{"formula": "In4Al2PSb5", "sg": "#156", "xc": "GGA-PBEsol", "formation energy [eV/atom]": -0.06}
{"formula": "Cd2CoNpO6", "sg": "#14", "xc": "r2SCAN+U", "formation energy [eV/atom]": -2.06}
{"formula": "Pd3CuAu4", "sg": "#12", "xc": "r²SCAN", "formation energy [eV/atom]": -0.10}
{"formula": "Mg3ZnO4", "sg": "#44", "xc": "rMS-RPBEl", "remark": "doubtful: it includes the strain energy of another functional's geometry", "formation energy [eV/atom]": -2.21}
{"formula": "Zr2TiGeO8", "sg": "#121", "xc": "r²SCAN", "formation energy [eV/atom]": -3.08}
{"formula": "Ba2CeInSe5", "sg": "Cmc21", "xc": "r2SCAN+rVV10", "formation energy [eV/atom]": -1.93}
{"formula": "FrZnCmTe3", "sg": "#63", "xc": "r2SCAN+rVV10", "formation energy [eV/atom]": -1.23}
{"formula": "YRhAu2", "sg": "I4/mmm", "xc": "rev-vdW-DF2", "remark": "doubtful: it includes the strain energy of another functional's geometry", "formation energy [eV/atom]": -0.68}
{"formula": "ZrPtCuAl", "sg": "#216", "xc": "GGA-PBEsol", "formation energy [eV/atom]": -0.75}
{"formula": "CePdGeH", "sg": "P4/nmm", "xc": "r²SCAN", "formation energy [eV/atom]": -0.81}
{"formula": "Pd2Pt2Cu5", "sg": "P-1", "xc": "r²SCAN", "formation energy [eV/atom]": -0.12}
{"formula": "KHgSbS3", "sg": "#15", "xc": "r²SCAN", "formation energy [eV/atom]": -0.66}
{"formula": "Sc3Te2S2", "sg": "#12", "xc": "GGA-PBEsol", "formation energy [eV/atom]": -1.62}
{"formula": "NiZrF7", "sg": "#4", "xc": "r2SCAN+U+rVV10", "formation energy [eV/atom]": -3.03}
{"formula": "Ca2MgS3", "sg": "#62", "xc": "r²SCAN", "formation energy [eV/atom]": -2.04}
{"formula": "Ni8SiB2", "sg": "#12", "xc": "r²SCAN", "formation energy [eV/atom]": -0.27}